Computed values

Y2IrCu [P4/mmm, #123] was studied in DFT-r2SCAN, where its DOS at the Fermi level (SOC included) equals 0.58 per eV per atom and its cohesive energy with SOC equals 5.18 eV atom⁻¹.

A (110) slab of Dy2ZrS5 [Pnma, #62] (S termination above 2 S, from the bulk band edges) was studied in DFT-r2SCAN (remark: 4f levels left out), where its surface electron affinity χ equals 4.29 eV.

SrF2 [P4/nmm, #129] was studied in DFT-HSE06, where its calculated smallest valence-to-conduction band gap at the same k-point equals 8.760 eV.

Within BEEF-vdW, Fe6Co [R-3m] is found to have a net magnetic moment μ of 2.30 Bohr magnetons per atom.

Within DFT-PBEsol, NiSi2 [Fm-3m, #225] ((111) in-plane biaxial strain of +2.4%) is found to have an intrinsic resistivity at 300 K of 11.6 uOhm cm. Measurements on unstrained NiSi2 (Fm-3m) find a resistivity of 50 μΩ cm (approximate value, silicide formed at 750 C).

Within r²SCAN + spin-orbit coupling, hole transport in Y3In3HfSe8 [R-3m, #166] (remark: The undoped crystal's own electrons and holes change the coefficient by 10 μV/K or more up to 10¹⁸ per cm³ at 600 K and up to 10¹⁹ at 900 K, and the second set's often at heavier doping and lower temperature too. Those values hang on the gap, and on giving electrons and holes the same relaxation time. r2SCAN usually makes a gap too narrow. HSE06 gives these bands a gap of 0.60 eV) is found to have a max. power factor/τ (T = 300 K) of 2.5 ×10¹⁰ W/(m K² s), a max. power factor/τ (T = 600 K) of 6.6 ×10¹⁰ W/(m K² s) and a max. power factor/τ (T = 900 K) of 12 ×10¹⁰ W/(m K² s).

MgCuGaTe3 [Cm] was studied in DFT (LDA), where its calculated electronic band gap equals 0.41 eV.

Within DFT-r2SCAN, the (010) surface of Ta5GaSi3 [Pnma] is found to have a surface energy per unit area of 1.99 J/m2.

SrAu2GaAl [P4/nmm, #129] was studied in DFT-r2SCAN, where its DOS at E_F equals 0.46 per eV per atom.

Within r²SCAN+rVV10, a-SnO2-SiO2 (29 mol% SiO2, balance SnO2) (remark: a learned potential made the glass; this method failed its lab check; its conductivities tend to be low) is found to have a k_AF (T = 100 K) of 0.364 W/(m K), a k_AF (T = 150 K) of 0.475 W/(m K), a k_AF (T = 200 K) of 0.549 W/(m K), a k_AF (T = 250 K) of 0.600 W/(m K), a k_AF (T = 400 K) of 0.683 W/(m K) and a k_AF (T = 500 K) of 0.709 W/(m K).

Within DFT-r2SCAN, HfOSe [P213, #198] (remark: without LO-TO splitting) is found to have a highest-frequency Γ mode without LO–TO splitting of 537 cm-1.

Within DFT-r2SCAN, Zr7Zn [P4/mmm] is found to have a spectral width of the hyperbolic regime of 0.00 eV and an average imaginary part of the interband relative permittivity (800–2500 nm) of 58.

Ti4MoRu3 [P4/mmm, #123] was studied in DFT-r2SCAN, where its bulk elastic modulus equals 216 GPa.

Within DFT-r2SCAN, MnRuIr2 [P4/mmm, #123] (remark: metallic, and in good metals electrons carry most of the heat) is found to have a bulk/shear modulus ratio of 1.60, a compressional wave velocity of 5.45 km/s, a S-wave velocity V_S of 3.18 km/s, a Debye sound velocity v_D of 3.53 km/s, a Debye characteristic temperature of 438 K and a minimal lattice thermal conductivity (k_min) of 1.1 W/(m K).

Within DFT-r2SCAN, NaZn(CO3)(OH) [Pc, #7] is found to have an electron effective mass m* of 0.53 mₑ.

HfSBr [R3m, #160] was studied in r²SCAN+rVV10 (remark: the magnetic order is undecided), where its maximum local magnetic moment equals 0.27 μ_B, its saturation magnetisation μ_0M_s equals 0.13 T, its magnitude of the spin polarization at the Fermi level equals 75 % and its energy of the lowest non-ferromagnetic order relative to the ferromagnetic state equals 0.0 meV per magnetic atom.